Calculated properties

NiCu2S3 (space group Cc, #9) by r²SCAN → product of resistivity and electron mean free path along the least favourable axis 23.8 ×10⁻¹⁶ Ω m²
In6Ni (space group P4/mmm, #123) by r²SCAN → product of resistivity and electron mean free path along the least favourable axis 10.5 ×10⁻¹⁶ Ω m²
Ti2TaAl (space group Cmcm) by r²SCAN → product of resistivity and electron mean free path along the least favourable axis 22.9 ×10⁻¹⁶ Ω m²
CoLa2GeN (space group P2_1/m, #11) by r²SCAN → product of resistivity and electron mean free path along the least favourable axis 70.7 ×10⁻¹⁶ Ω m², transport spin polarization P_t 2 %
Sc4SeS2 (space group R-3m, #166) by r²SCAN → product of resistivity and electron mean free path along the least favourable axis 75.5 ×10⁻¹⁶ Ω m²
Ag3Mg9Ca (space group C2/m, #12) by r²SCAN → product of resistivity and electron mean free path along the least favourable axis 15.2 ×10⁻¹⁶ Ω m²
TiFeIn5 (space group P4/mmm) by r²SCAN → product of resistivity and electron mean free path along the least favourable axis 26.1 ×10⁻¹⁶ Ω m²
Ni7SbAs2 (space group I4/mmm, #139) by r²SCAN → product of resistivity and electron mean free path along the least favourable axis 31.0 ×10⁻¹⁶ Ω m²
Hf6C4P (space group Cmcm, #63) by r²SCAN → product of resistivity and electron mean free path along the least favourable axis 101 ×10⁻¹⁶ Ω m²
Pd3CaAs (space group Imma, #74) by r²SCAN → product of resistivity and electron mean free path along the least favourable axis 24.9 ×10⁻¹⁶ Ω m²
AuIr4La2Sb3 (space group P-4m2, #115) by r²SCAN → product of resistivity and electron mean free path along the least favourable axis 66.1 ×10⁻¹⁶ Ω m²
CuPt2Li6 (space group R-3m, #166) by r²SCAN → product of resistivity and electron mean free path along the least favourable axis 18.8 ×10⁻¹⁶ Ω m²
Hf2Rh2In (space group P4/mbm) by r²SCAN → product of resistivity and electron mean free path along the least favourable axis 16.0 ×10⁻¹⁶ Ω m²
Ga3SrGe (space group I4mm, #107) by r²SCAN → product of resistivity and electron mean free path along the least favourable axis 65.1 ×10⁻¹⁶ Ω m²
Zn4RhSr (space group Pmma, #51) by r²SCAN → product of resistivity and electron mean free path along the least favourable axis 34.8 ×10⁻¹⁶ Ω m²
ScMn4Ga8 (space group I4/mmm) by r²SCAN → product of resistivity and electron mean free path along the least favourable axis 16.6 ×10⁻¹⁶ Ω m², transport spin polarization P_t 13 %
Sc3Ge2S (space group Immm) by r²SCAN → product of resistivity and electron mean free path along the least favourable axis 33.8 ×10⁻¹⁶ Ω m²
InRh3Zr2 (space group P-3m1, #164) by r²SCAN → product of resistivity and electron mean free path along the least favourable axis 15.4 ×10⁻¹⁶ Ω m²
La2W2N5 (space group P4/mmm) by r²SCAN → product of resistivity and electron mean free path along the least favourable axis 25.9 ×10⁻¹⁶ Ω m²
Pd8TeSe2 (space group C2/m, #12) by r²SCAN → product of resistivity and electron mean free path along the least favourable axis 31.8 ×10⁻¹⁶ Ω m²
Sr3BO5 (space group I4/mcm, #140) by r²SCAN → product of resistivity and electron mean free path along the least favourable axis 63.9 ×10⁻¹⁶ Ω m², transport spin polarization P_t -100 %
Mn5V3 (space group Cmmm, #65) by r²SCAN → product of resistivity and electron mean free path along the least favourable axis 20.5 ×10⁻¹⁶ Ω m², transport spin polarization P_t 98 %
TiZnSb (space group P4/nmm) by r²SCAN → product of resistivity and electron mean free path along the least favourable axis 30.3 ×10⁻¹⁶ Ω m², transport spin polarization P_t -15 %
SrIn2Sn2 (space group P-3m1) by r²SCAN → product of resistivity and electron mean free path along the least favourable axis 87.3 ×10⁻¹⁶ Ω m²
SnRh5Zr2 (space group Pbam, #55) by r²SCAN → product of resistivity and electron mean free path along the least favourable axis 37.5 ×10⁻¹⁶ Ω m²
Ga3Ni12Fe (space group P4/mmm, #123) by r²SCAN → product of resistivity and electron mean free path along the least favourable axis 19.8 ×10⁻¹⁶ Ω m², transport spin polarization P_t 39 %
Y3PdZn3 (space group Imm2) by r²SCAN → product of resistivity and electron mean free path along the least favourable axis 44.7 ×10⁻¹⁶ Ω m², transport spin polarization P_t -6 %
InPd9Hf2 (space group P4/mmm, #123) by r²SCAN → product of resistivity and electron mean free path along the least favourable axis 39.4 ×10⁻¹⁶ Ω m²
Mg8Zn2Ga3 (space group Cmmm) by r²SCAN → product of resistivity and electron mean free path along the least favourable axis 19.5 ×10⁻¹⁶ Ω m²
CaNi2P4 (space group I4/mmm) by r²SCAN → product of resistivity and electron mean free path along the least favourable axis 35.0 ×10⁻¹⁶ Ω m²
InPd3Mn (space group C2/c, #15) by r²SCAN → product of resistivity and electron mean free path along the least favourable axis 20.7 ×10⁻¹⁶ Ω m²
Ir2WMg (space group P4/mmm, #123) by r²SCAN → product of resistivity and electron mean free path along the least favourable axis 8.83 ×10⁻¹⁶ Ω m²